C5H7CdCl2N3O3 [P-1] was studied in r2SCAN+rVV10, where its B/G equals 2.64, its longitudinal sound velocity equals 3.52 km s⁻¹, its sound velocity vT (shear mode) equals 1.77 km s⁻¹, its average sound velocity equals 1.98 km s⁻¹, its TD equals 263 K and its theoretical minimum κL equals 0.78 W/m-K. Within DFT (r2SCAN), monoclinic Zr4Pt2In5 [P2/m] (remark: metallic, and in good metals electrons carry most of the heat) is found to have a B/G of 1.97, a longitudinal sound velocity of 4.20 km s⁻¹, a sound velocity vT (shear mode) of 2.31 km s⁻¹, an average sound velocity of 2.58 km s⁻¹, a TD of 276 K and a theoretical minimum κL of 0.64 W/m-K. monoclinic SrCuSbOSe2 [P21/m] was studied in DFT (r2SCAN), where its B/G equals 2.00, its longitudinal sound velocity equals 3.86 km s⁻¹, its sound velocity vT (shear mode) equals 2.11 km s⁻¹, its average sound velocity equals 2.36 km s⁻¹, its TD equals 253 K and its theoretical minimum κL equals 0.59 W/m-K. Within DFT (r2SCAN), hexagonal Sc10Bi3Te3 [P-62m] (remark: metallic, and in good metals electrons carry most of the heat) is found to have a B/G of 2.07, a longitudinal sound velocity of 4.31 km s⁻¹, a sound velocity vT (shear mode) of 2.34 km s⁻¹, an average sound velocity of 2.61 km s⁻¹, a TD of 271 K and a theoretical minimum κL of 0.61 W/m-K. orthorhombic calcium selenate [Cmcm] was studied in DFT (r2SCAN), where its B/G equals 2.11, its longitudinal sound velocity equals 5.25 km s⁻¹, its sound velocity vT (shear mode) equals 2.83 km s⁻¹, its average sound velocity equals 3.16 km s⁻¹, its TD equals 391 K and its theoretical minimum κL equals 1.0 W/m-K. Within r2SCAN+U, monoclinic Ca2MnIrO6 [P21/c] is found to have a B/G of 2.35, a longitudinal sound velocity of 5.88 km s⁻¹, a sound velocity vT (shear mode) of 3.07 km s⁻¹, an average sound velocity of 3.43 km s⁻¹, a TD of 455 K and a theoretical minimum κL of 1.3 W/m-K. Tl2CdSnS4 [I-42m] was studied in r2SCAN+rVV10, where its B/G equals 2.29, its longitudinal sound velocity equals 2.94 km s⁻¹, its sound velocity vT (shear mode) equals 1.55 km s⁻¹, its average sound velocity equals 1.73 km s⁻¹, its TD equals 175 K and its theoretical minimum κL equals 0.39 W/m-K. Within DFT (r2SCAN), CdRh2O4 [Fd-3m] is found to have a B/G of 4.30, a longitudinal sound velocity of 5.76 km s⁻¹, a sound velocity vT (shear mode) of 2.43 km s⁻¹, an average sound velocity of 2.74 km s⁻¹, a TD of 355 K and a theoretical minimum κL of 1.1 W/m-K. Within DFT (r2SCAN), Ba7Nb3O15 [P1] is found to have a B/G of 2.74, a longitudinal sound velocity of 4.42 km s⁻¹, a sound velocity vT (shear mode) of 2.19 km s⁻¹, an average sound velocity of 2.46 km s⁻¹, a TD of 286 K and a theoretical minimum κL of 0.75 W/m-K. orthorhombic LaMgNiAl [Cmc21] was studied in DFT (r2SCAN) (remark: metallic, and in good metals electrons carry most of the heat), where its B/G equals 1.70, its longitudinal sound velocity equals 4.88 km s⁻¹, its sound velocity vT (shear mode) equals 2.80 km s⁻¹, its average sound velocity equals 3.11 km s⁻¹, its TD equals 339 K and its theoretical minimum κL equals 0.78 W/m-K. AgBi3O2(PO4)2 [P1] was studied in DFT (r2SCAN), where its B/G equals 2.21, its longitudinal sound velocity equals 3.70 km s⁻¹, its sound velocity vT (shear mode) equals 1.96 km s⁻¹, its average sound velocity equals 2.19 km s⁻¹, its TD equals 270 K and its theoretical minimum κL equals 0.73 W/m-K. HgZnS2 [R3m] was studied in DFT (r2SCAN), where its B/G equals 3.00, its longitudinal sound velocity equals 3.97 km s⁻¹, its sound velocity vT (shear mode) equals 1.91 km s⁻¹, its average sound velocity equals 2.14 km s⁻¹, its TD equals 226 K and its theoretical minimum κL equals 0.54 W/m-K. Within r2SCAN+rVV10, SbS2 [C2/m] is found to have a B/G of 1.60, a longitudinal sound velocity of 3.75 km s⁻¹, a sound velocity vT (shear mode) of 2.19 km s⁻¹, an average sound velocity of 2.43 km s⁻¹, a TD of 253 K and a theoretical minimum κL of 0.56 W/m-K. Within DFT (r2SCAN), trigonal CaPtIrO6 [P-31c] is found to have a B/G of 2.32, a longitudinal sound velocity of 4.82 km s⁻¹, a sound velocity vT (shear mode) of 2.52 km s⁻¹, an average sound velocity of 2.82 km s⁻¹, a TD of 358 K and a theoretical minimum κL of 1.0 W/m-K. MgPt7Sb2 [I4/mmm] was studied in DFT (r2SCAN) (remark: metallic, and in good metals electrons carry most of the heat), where its B/G equals 2.91, its longitudinal sound velocity equals 4.16 km s⁻¹, its sound velocity vT (shear mode) equals 2.02 km s⁻¹, its average sound velocity equals 2.27 km s⁻¹, its TD equals 259 K and its theoretical minimum κL equals 0.67 W/m-K. Within r2SCAN+rVV10, monoclinic SnIr2S5 [P2/m] is found to have a B/G of 1.65, a longitudinal sound velocity of 3.82 km s⁻¹, a sound velocity vT (shear mode) of 2.21 km s⁻¹, an average sound velocity of 2.45 km s⁻¹, a TD of 272 K and a theoretical minimum κL of 0.64 W/m-K. Within DFT (r2SCAN), tetragonal Mn2Pd9Cu [P4/mmm] (remark: metallic, and in good metals electrons carry most of the heat) is found to have a B/G of 3.03, a longitudinal sound velocity of 4.74 km s⁻¹, a sound velocity vT (shear mode) of 2.27 km s⁻¹, an average sound velocity of 2.55 km s⁻¹, a TD of 311 K and a theoretical minimum κL of 0.86 W/m-K. Within DFT (r2SCAN), monoclinic CaCu [P21/m] (remark: metallic, and in good metals electrons carry most of the heat) is found to have a B/G of 1.94, a longitudinal sound velocity of 4.30 km s⁻¹, a sound velocity vT (shear mode) of 2.38 km s⁻¹, an average sound velocity of 2.65 km s⁻¹, a TD of 275 K and a theoretical minimum κL of 0.61 W/m-K. Within r2SCAN+rVV10, orthorhombic CoFeS2 [Aem2] is found to have a B/G of 1.48, a longitudinal sound velocity of 3.95 km s⁻¹, a sound velocity vT (shear mode) of 2.36 km s⁻¹, an average sound velocity of 2.61 km s⁻¹, a TD of 299 K and a theoretical minimum κL of 0.71 W/m-K. MgMn3O7 [R-3] was studied in r2SCAN+U, where its B/G equals 2.65, its longitudinal sound velocity equals 6.24 km s⁻¹, its sound velocity vT (shear mode) equals 3.13 km s⁻¹, its average sound velocity equals 3.51 km s⁻¹, its TD equals 472 K and its theoretical minimum κL equals 1.4 W/m-K. Within DFT (r2SCAN), orthorhombic Rh5GeB2 [Immm] (remark: metallic, and in good metals electrons carry most of the heat) is found to have a B/G of 3.23, a longitudinal sound velocity of 5.68 km s⁻¹, a sound velocity vT (shear mode) of 2.66 km s⁻¹, an average sound velocity of 2.99 km s⁻¹, a TD of 385 K and a theoretical minimum κL of 1.1 W/m-K. CsLaTe2 [R-3m] was studied in r2SCAN+rVV10, where its B/G equals 1.83, its longitudinal sound velocity equals 3.08 km s⁻¹, its sound velocity vT (shear mode) equals 1.73 km s⁻¹, its average sound velocity equals 1.93 km s⁻¹, its TD equals 164 K and its theoretical minimum κL equals 0.30 W/m-K. Within DFT (r2SCAN), rhombohedral Ba7Ru4O15Br2 [R-3m] is found to have a B/G of 2.21, a longitudinal sound velocity of 4.22 km s⁻¹, a sound velocity vT (shear mode) of 2.24 km s⁻¹, an average sound velocity of 2.50 km s⁻¹, a TD of 282 K and a theoretical minimum κL of 0.69 W/m-K. stannite Cu2CdSnSe4 [I-42m] was studied in DFT (r2SCAN), where its B/G equals 2.75, its longitudinal sound velocity equals 3.96 km s⁻¹, its sound velocity vT (shear mode) equals 1.96 km s⁻¹, its average sound velocity equals 2.20 km s⁻¹, its TD equals 226 K and its theoretical minimum κL equals 0.52 W/m-K. Within DFT (r2SCAN), X2 phase yttrium orthosilicate is found to have a B/G of 1.57, a longitudinal sound velocity of 6.41 km s⁻¹, a sound velocity vT (shear mode) of 3.76 km s⁻¹, an average sound velocity of 4.17 km s⁻¹, a TD of 523 K and a theoretical minimum κL of 1.4 W/m-K. Within DFT (r2SCAN), hexagonal Pt9Ga3B4 [P-62c] (remark: metallic, and in good metals electrons carry most of the heat) is found to have a B/G of 3.47, a longitudinal sound velocity of 4.32 km s⁻¹, a sound velocity vT (shear mode) of 1.97 km s⁻¹, an average sound velocity of 2.22 km s⁻¹, a TD of 278 K and a theoretical minimum κL of 0.81 W/m-K. orthorhombic V4MoFe3 [Pmmm] was studied in DFT (r2SCAN) (remark: metallic, and in good metals electrons carry most of the heat), where its B/G equals 1.53, its longitudinal sound velocity equals 5.85 km s⁻¹, its sound velocity vT (shear mode) equals 3.46 km s⁻¹, its average sound velocity equals 3.83 km s⁻¹, its TD equals 483 K and its theoretical minimum κL equals 1.3 W/m-K. Within r2SCAN+rVV10, monoclinic C7H7CoNO6 [C2/c] is found to have a B/G of 2.34, a longitudinal sound velocity of 5.22 km s⁻¹, a sound velocity vT (shear mode) of 2.72 km s⁻¹, an average sound velocity of 3.05 km s⁻¹, a TD of 433 K and a theoretical minimum κL of 1.3 W/m-K. Within r2SCAN+rVV10, trigonal RhPCl2 [P3m1] is found to have a B/G of 2.13, a longitudinal sound velocity of 3.98 km s⁻¹, a sound velocity vT (shear mode) of 2.14 km s⁻¹, an average sound velocity of 2.39 km s⁻¹, a TD of 263 K and a theoretical minimum κL of 0.63 W/m-K. MgCu4P2 [P42/mnm] was studied in DFT (r2SCAN) (remark: metallic, and in good metals electrons carry most of the heat), where its B/G equals 2.50, its longitudinal sound velocity equals 5.48 km s⁻¹, its sound velocity vT (shear mode) equals 2.80 km s⁻¹, its average sound velocity equals 3.13 km s⁻¹, its TD equals 391 K and its theoretical minimum κL equals 1.1 W/m-K. Within DFT (r2SCAN), CaCu5Al7 [Imm2] (remark: metallic, and in good metals electrons carry most of the heat) is found to have a B/G of 1.40, a longitudinal sound velocity of 6.70 km s⁻¹, a sound velocity vT (shear mode) of 4.05 km s⁻¹, an average sound velocity of 4.47 km s⁻¹, a TD of 543 K and a theoretical minimum κL of 1.4 W/m-K. Within DFT (r2SCAN), 2H-aluminum phosphide is found to have a B/G of 1.80, a longitudinal sound velocity of 8.20 km s⁻¹, a sound velocity vT (shear mode) of 4.63 km s⁻¹, an average sound velocity of 5.15 km s⁻¹, a TD of 559 K and a theoretical minimum κL of 1.3 W/m-K. Experimentally, AlP (F-43m) has a Debye temperature of 687 K (300 K).